Simulation summary

crystal	space group	system	method	lattice thermal conductivity along the a axis within a single 100 nm grain [W/m-K]	lattice contribution to the thermal conductivity along b within one grain of size 100 nm [W/m-K]	lattice thermal conductivity along the c axis within a single 100 nm grain [W/m-K]
Cu₂Mg₇O₉	P-1	at 600 K	r²SCAN	5.4	4.2	4.8
ordered BaTe₀.₂₅Se₀.₇₅	Pmmm	at 600 K	r2SCAN+rVV10	1.8	1.7	1.6
Na2Cu3Ge4O12	P-1	at 600 K	r²SCAN	2.0	1.3	1.7
Ba2I3Br	C2/m	at 300 K	r2SCAN+rVV10	0.46	0.71	0.41